DFT results

crystal, symmetry, case, theory, density of states N(E) averaged over approximately EF ± 0.4 eV [states/eV per atom]
Ir6Zn3AlGa2, Immm, -, optB88-vdW, 0.291
A15 PtTi3, -, "Ti-site Cd (CdTi), on 1 of 24 sublattice sites", DFT-HSE06, 0.741
NiPt2Zn, I4/mmm, NM calculation, HISS, 0.785
CoSiSr, P4/nmm, "neutral vacant Si site (VSi), calculated in a cell of 24 atoms", DFT (LDA), 0.757
Ir4Cd3Si, Fmmm, -, HSE12s, 0.258
Ba3Cu2Pt7, R-3m, "neutral vacant Ba site (VBa) (20-fold site), calculated in a cell of 36 atoms", r²SCAN+SOC, 0.465
O2SSc6Zr3, C2/m, sheared by +2.25% between the [001] and [010] axes, AM05, 0.969
HfS2SnTe2, P3m1, "neutral vacant Sn site (VSn) (next to 6 S), calculated in a cell of 36 atoms", OFR2, 0.636
C5Hf4Mo, R-3m, "neutral vacant Hf site (VHf) (site 2 of 2), calculated in a cell of 30 atoms", DFT-PBEsol, 0.403
Ge6Ir7Zr4, Im-3m, in the unit cell of Zr4Co7Ge6, DFT-PBEsol, 0.238
Al3Ga2Mg2, C2/m, "Ga-site Si (SiGa), on 1 of 8 sublattice sites", HSE03, 0.262
AsN2SZr4, P-6m2, "neutral native S interstitial (S_i), calculated in a cell of 32 atoms", r²SCAN+SOC, 0.378